First-principles data

BaAuC3N3 (P4/nmm) by DFT (r2SCAN) => total magnetic moment 0.00 μB per formula unit
Ge2VSbSe5 (P3m1) by HSEsol (remark: another spin order may be lower) => total magnetic moment 2.00 μB per formula unit
Mg3Gd2Ca4 (I4/mmm) by DFT-PBE => total magnetic moment 0.00 μB per formula unit
ZrB3 (R-3m) by DFT (r2SCAN) => total magnetic moment 0.00 μB per formula unit
BeMgSi2P4 (I-42m) by r2SCAN+rVV10 => total magnetic moment 0.00 μB per formula unit
In5Mg2 (C2/c) by DFT (r2SCAN) => total magnetic moment 0.00 μB per formula unit
Ti2Cs5S6 (C2/c) by r2SCAN+rVV10 => total magnetic moment 1.00 μB per formula unit
L21 InCu2La by DFT (r2SCAN) => total magnetic moment 0.00 μB per formula unit
Al6Na8Si6O24S (P23) by DFT (r2SCAN) => total magnetic moment 0.00 μB per formula unit
Cr4InAgSe8 (F-43m) by DFT (r2SCAN) => total magnetic moment 12.00 μB per formula unit
Mo2HgTe4 (R-3m) by r2SCAN+rVV10 => total magnetic moment 0.00 μB per formula unit
Ta5Ge3B (P63/mcm) by DFT (r2SCAN) => total magnetic moment 0.00 μB per formula unit
InRhHfMg (P4mm) by DFT (r2SCAN) => total magnetic moment 0.18 μB per formula unit
caesium hexafluorohafnate (P-3m1) by PBE0 => total magnetic moment 0.00 μB per formula unit
PtCaSi (P213) by DFT (r2SCAN) => total magnetic moment 0.00 μB per formula unit
FeZnSr4N4 (C2/m) by DFT (r2SCAN) => total magnetic moment 0.00 μB per formula unit
WSr3N4 (Pmn21) by r2SCAN+rVV10 => total magnetic moment 0.00 μB per formula unit
copper zinc silicon selenide (I-4) by DFT-PBE => total magnetic moment 0.00 μB per formula unit
Sn2Ni2Ce (I4/mmm) by DFT (r2SCAN) => total magnetic moment 0.00 μB per formula unit
TaZrN3 (Ibca) by DFT (r2SCAN) => total magnetic moment 0.00 μB per formula unit
PdCo4 (Immm) by GAM (remark: another spin order may be lower) => total magnetic moment 7.77 μB per formula unit
NaLiOs2O6 (P-62c) by DFT (r2SCAN) => total magnetic moment 0.00 μB per formula unit
K3CuF5 (C2/c) by DFT (r2SCAN) => total magnetic moment 0.00 μB per formula unit
AlHfCr2N4 (P2/m) by DFT-PBE (remark: another spin order may be lower) => total magnetic moment 5.01 μB per formula unit
WVRbO6 (Ima2) by DFT (r2SCAN) => total magnetic moment 0.00 μB per formula unit
V5O12 (C2) by DFT (r2SCAN) (remark: other calculations of this phase find no net moment) => total magnetic moment 1.00 μB per formula unit
NiCrBaAs2 (I-4m2) by hybrid DFT (HSE06) (remark: doubtful) => total magnetic moment 2.0 μB per formula unit
Ni2PtFe (Pmmm) by DFT (r2SCAN) (remark: another spin order may be lower) => total magnetic moment 4.88 μB per formula unit
manganous acid (P1) by r2SCAN+U => total magnetic moment 0.00 μB per formula unit
Al2ZnAs4 (C2/c) by DFT (r2SCAN) => total magnetic moment 0.00 μB per formula unit
Mn35Sb2O40 (P-1) by r2SCAN+U => total magnetic moment 5.00 μB per formula unit
ZnSc4S2 (Cmcm) by DFT (r2SCAN) => total magnetic moment 0.00 μB per formula unit